Calculated properties

Within r²SCAN+rVV10, monoclinic Ba₃Au₄Sb₂ (C2/m, #12) is found to have a cell volume V (18 atoms) of 535.1 Å³ and a volume per atom of 29.73 Å³. tetragonal Sr₂ScNbO₆ (I4/m, #87) was studied in r2SCAN, where its cell volume V equals 261.8 Å³, its number of formula units Z equals 2 and its volume per atom equals 13.09 Å³. cubic MnRh (Pm3̄m, #221) was studied in LDA, where its cell volume V equals 25.77 Å³ and its number of atoms in the cell equals 2. monoclinic HgAuI₃ (Cc, #9) was studied in r²SCAN+rVV10, where its cell volume V equals 760.0 Å³ and its number of atoms in the cell equals 20. Within WC, zinc-blende ZnS (F4̄3m, #216) is found to have a cell volume V (8 atoms) of 153.6 Å³ and a volume per atom of 19.20 Å³. Within PBEsol, rhombohedral InScGaAlO₆ (R3, #146) is found to have a cell volume V (hexagonal axes) of 317.7 Å³ and a number of formula units Z of 3. Within LDA, rhombohedral Ca₂NI (R3̄m, #166) is found to have a cell volume V (hexagonal axes, 12 atoms) of 257.8 Å³. monoclinic ZrNbRu₂Si₂ (Pm, #6) was studied in r2SCAN, where its cell volume V (18 atoms) equals 275.1 Å³. Within r2SCAN, monoclinic HfZr₂MoN₄ (C2, #5) is found to have a cell volume V (Z = 4) of 368.8 Å³. tetragonal Ga₂S₃ (P4̄m2, #115) was studied in HSEsol, where its cell volume V (20 atoms) equals 586.8 Å³. Within r2SCAN, rhombohedral Sn₂Si₃ (R3̄m, #166) is found to have a cell volume V (hexagonal axes) of 767.1 Å³ and a number of atoms in the cell of 30. Within r2SCAN, La4PtAg3 (P4/mmm) is found to have a cell volume V (Z = 1) of 215.0 Å³ and a volume per atom of 26.87 Å³. rhombohedral Co₂Ag₂Cu (R3m, #160) was studied in r2SCAN, where its cell volume V (hexagonal axes) equals 207.8 Å³ and its number of formula units Z equals 3. tetragonal BaAl₂S₄ (I422, #97) was studied in PET-OMat-S (machine-learned potential), where its cell volume V (14 atoms) equals 369.7 Å³. Y2Ni4GaGe3 (P-4m2) was studied in PET-OMat-S (machine-learned potential), where its cell volume V (10 atoms) equals 160.4 Å³. tetragonal TaNbIn (I4mm, #107) was studied in SOGGA, where its cell volume V (Z = 2) equals 111.9 Å³. Within PBEsol, Rb4STe (R-3m) is found to have a cell volume V (hexagonal axes, 18 atoms) of 786.6 Å³ and a volume per atom of 43.70 Å³. tetragonal Mg₂Pt₂Pb (P4/mbm, #127) was studied in r2SCAN, where its cell volume V equals 183.9 Å³ and its number of formula units Z equals 2. Within r2SCAN, tetragonal ScHf₂Ta₄Nb₈ (I4/m, #87) is found to have a cell volume V (Z = 2) of 564.3 Å³. tetragonal ScIn₂Al (P4/mmm, #123) was studied in vdW-DF2, where its cell volume V (4 atoms) equals 92.98 Å³ and its volume per atom equals 23.24 Å³. Cs2KSnSb2 (Ibam) was studied in r²SCAN+rVV10, where its cell volume V equals 1024 Å³ and its number of atoms in the cell equals 24. Fe8Zn (I4/mmm) was studied in PET-OMat-S (machine-learned potential), where its cell volume V (18 atoms) equals 210.5 Å³. orthorhombic Tb₂ReC₂ (Pnma, #62) was studied in r2SCAN, where its cell volume V equals 334.4 Å³ and its number of atoms in the cell equals 20. Within r2SCAN, SrLa3SbSe4 (Pnma) is found to have a cell volume V of 1131 Å³, a number of formula units Z of 4 and a volume per atom of 31.42 Å³.